First-principles data

With HSE06+D3, we obtain for Pb2OS (P4/nmm, tetragonal) a total magnetic moment of 0.00 μB per formula unit.